First-principles data

With LDA, we obtain for Dy3TiBi5 (P63/mcm) (compare: mixture) (remark: 4f levels left out) a calculated LDA band gap of 0.00 eV.